Computed values

HSE06 run on Mg2C3 [Pnnm], Si_C, Wyckoff site 4g, x = 0.21, y = 0.88, z = 0 finished: ε(+1/0) − Ev = 0.45 eV, Ec − ε(+1/0) = 1.97 eV
r2SCAN with HSE06 band edges run on Sb2S3O12 [P2_1/c], H_i (remark: further charges may be stable) finished: ε(+1/-1) − Ev = 3.50 eV, Ec − ε(+1/-1) = 2.08 eV
r2SCAN with HSE06 band edges run on Ba2DySbO6 [Fm-3m], Dy on Ba's site (remark: further charges may be stable; 4f levels left out) finished: ε(+1/-1) − Ev = 4.24 eV, Ec − ε(+1/-1) = 1.40 eV, ε(-1/-3) − Ev = 4.57 eV, Ec − ε(-1/-3) = 1.06 eV
r2SCAN with HSE06 band edges run on CdBiS2Br [C2/m], F_S, Wyckoff site 4i, x = 0.36, y = 0, z = 0.95 finished: ε(+1/0) − Ev = 2.20 eV, Ec − ε(+1/0) = 0.38 eV, ε(0/-1) − Ev = 2.21 eV, Ec − ε(0/-1) = 0.37 eV
DD-RSH-CAM run on B-Ta2O5 [C2/c], Va_O, 8f site at (0.11, 0.45, 0.97) (remark: further charges may be stable) finished: ε(+2/+1) − Ev = 4.59 eV, Ec − ε(+2/+1) = 1.12 eV, ε(+1/0) − Ev = 5.16 eV, Ec − ε(+1/0) = 0.55 eV
r2SCAN with HSE06 band edges run on Sr2Sb2O2Se3 [C2/m], Sn_Sb (remark: By its imaginary polar vibration the perfect crystal would distort at 0 K, and these numbers are for the undistorted form) finished: ε(0/-1) − Ev = 0.00 eV, Ec − ε(0/-1) = 1.16 eV
r2SCAN with HSE06 band edges run on CdCN2 [R-3m], Cd_N (remark: further charges may be stable) finished: ε(-1/-3) − Ev = 3.58 eV, Ec − ε(-1/-3) = 0.05 eV
r²SCAN run on amorphous HfSiO4, interstitial Cu, mean over sites (remark: the same calculation in HSE06 failed its lab check; a learned potential made the glass) finished: ε(+3/+2) − Ev = -0.47 eV, ε(+2/+1) − Ev = 0.72 eV, ε(+1/0) − Ev = 4.01 eV, ε(0/-1) − Ev = 3.12 eV, ε(+1/-1) − Ev = 3.57 eV
DD-RSH-CAM run on In4Sn3O12 [P1], Mg on In's site, site 1a at 0.53 0.29 0.18 finished: ε(0/-1) − Ev = 2.04 eV, Ec − ε(0/-1) = 1.72 eV
r2SCAN with HSE06 band edges run on Si2CN4 [Aea2], Al_C finished: ε(+1/0) − Ev = 1.36 eV, Ec − ε(+1/0) = 4.41 eV, ε(0/-1) − Ev = 2.35 eV, Ec − ε(0/-1) = 3.42 eV
HSE06 run on CaS2C2N2 [C2/c], N_i finished: ε(-2/-3) − Ev = 3.84 eV, Ec − ε(-2/-3) = 0.76 eV
r2SCAN with HSE06 band edges run on 4H-SiC [P6_3mc], Ca_C, Wyckoff position 2b at (1/3, 2/3, 0.44) finished: ε(+4/+3) − Ev = 0.41 eV, Ec − ε(+4/+3) = 2.73 eV, ε(+3/+2) − Ev = 1.06 eV, Ec − ε(+3/+2) = 2.08 eV, ε(0/-1) − Ev = 2.75 eV, Ec − ε(0/-1) = 0.40 eV
HSE06 run on SnAu2K2S4 [P-1], Va_K, Wyckoff site 2i, x = 0.03, y = 0.26, z = 0.08 (remark: further charges may be stable) finished: ε(0/-1) − Ev = 0.32 eV, Ec − ε(0/-1) = 2.34 eV
HSE06 run on BiCsF6 [R-3], Zr_Bi finished: ε(+1/0) − Ev = 1.61 eV, Ec − ε(+1/0) = 3.79 eV, ε(0/-1) − Ev = 2.71 eV, Ec − ε(0/-1) = 2.68 eV
r2SCAN with HSE06 band edges run on AlGaCu2O4 [P-3m1], Va_O, crystallographic site 2d, x/a = 1/3, y/b = 2/3, z/c = 0.09 (remark: further charges may be stable) finished: ε(+2/0) − Ev = 0.50 eV, Ec − ε(+2/0) = 2.39 eV
HSE06 run on HfBa2Se2S2 [I4/mmm], F_Se finished: ε(+1/0) − Ev = 1.41 eV, Ec − ε(+1/0) = 0.00 eV
r2SCAN+rVV10 with HSE06 band edges run on ThNBr [P4/nmm], S_N finished: ε(+1/0) − Ev = 3.60 eV, Ec − ε(+1/0) = 0.02 eV
HSE06 run on Al2CaBa2As4 [C2/m], Va_Ba finished: ε(0/-1) − Ev = 0.04 eV, Ec − ε(0/-1) = 0.80 eV, ε(-1/-2) − Ev = 0.14 eV, Ec − ε(-1/-2) = 0.70 eV
r2SCAN with HSE06 band edges run on BaZnPF [P4/nmm], F on P's site (remark: further charges may be stable) finished: ε(+2/0) − Ev = 0.67 eV, Ec − ε(+2/0) = 0.56 eV
HSE06 run on anti-K2NiF4-type Ca4Sb2O, La_Ca, site multiplicity 4, Wyckoff letter e, coordinates 0 0 0.17 finished: ε(+1/0) − Ev = 1.54 eV, Ec − ε(+1/0) = 0.00 eV
HSE06 run on TiBa3S5 [I4/mcm], Cl_S, on the 4c site with fractional coordinates (0, 0, 0) finished: ε(+1/0) − Ev = 2.11 eV, Ec − ε(+1/0) = 0.10 eV
HSE06 run on BaBe2Si2O7 [Pmn21], Si vacancy (remark: further charges may be stable) finished: ε(+2/0) − Ev = 1.92 eV, Ec − ε(+2/0) = 5.72 eV, ε(0/-2) − Ev = 3.18 eV, Ec − ε(0/-2) = 4.46 eV, ε(-2/-4) − Ev = 4.26 eV, Ec − ε(-2/-4) = 3.38 eV
HSE06 run on Bi2BaB4O10 [P2_1/c], Va_B, site multiplicity 4, Wyckoff letter e, coordinates 0.2 0.13 0.66 (remark: further charges may be stable) finished: ε(+3/+1) − Ev = 0.47 eV, Ec − ε(+3/+1) = 4.23 eV, ε(+1/-1) − Ev = 1.15 eV, Ec − ε(+1/-1) = 3.55 eV, ε(-1/-3) − Ev = 2.25 eV, Ec − ε(-1/-3) = 2.45 eV
HSE06 run on TiSrO3 [Imma], H_i (remark: By its imaginary polar vibration the perfect crystal would distort at 0 K, and these numbers are for the undistorted form) finished: ε(+1/0) − Ev = 3.38 eV, Ec − ε(+1/0) = 0.00 eV
r2SCAN+rVV10 with HSE06 band edges run on HfS2 [P6_3/mmc], N_S (remark: further charges may be stable) finished: ε(0/-1) − Ev = 0.11 eV, Ec − ε(0/-1) = 1.77 eV
HSE06 run on ZnGaInO4 [P2/m], Va_In-Va_O complex, alloy in an ordered configuration finished: ε(0/-1) − Ev = 1.08 eV, Ec − ε(0/-1) = 1.90 eV
DD-RSH-CAM run on GaVO4 [Cmcm], Mg on Ga's site (remark: further charges may be stable) finished: ε(0/-1) − Ev = 1.68 eV, Ec − ε(0/-1) = 4.64 eV
r2SCAN+rVV10 with HSE06 band edges run on hexagonal GaS, H_i finished: ε(+1/-1) − Ev = 1.17 eV, Ec − ε(+1/-1) = 1.23 eV
r2SCAN+rVV10 with HSE06 band edges run on C11H16Cl3N5Pd [P-1], Cl vacancy, site 2i at 0.33 0.46 0.28 finished: ε(+1/0) − Ev = 1.33 eV, Ec − ε(+1/0) = 2.54 eV, ε(0/-1) − Ev = 2.39 eV, Ec − ε(0/-1) = 1.48 eV
HSE06 run on BaP8 [P-1], Va_P, Wyckoff site 2i, x = 0.1, y = 0.38, z = 0.67 (remark: further charges may be stable) finished: ε(+1/-1) − Ev = 0.57 eV, Ec − ε(+1/-1) = 0.88 eV
DD-RSH-CAM run on ULi4O5 [I4/m], Li_i finished: ε(+1/0) − Ev = 3.68 eV, Ec − ε(+1/0) = 2.14 eV
r2SCAN with HSE06 band edges run on cubic BP, S_P (remark: further charges may be stable) finished: ε(+1/0) − Ev = 1.91 eV, Ec − ε(+1/0) = 0.05 eV